First-principles data

HfRuCo4 (space group F-43m, #216); r2SCAN meta-GGA; volume of the unit cell (24 atoms) 305.2 Å³
Fe6Zn (space group R-3m); r2SCAN meta-GGA; volume of the unit cell (hexagonal axes) 1768 Å³; number of atoms in the cell 147; volume per atom 12.03 Å³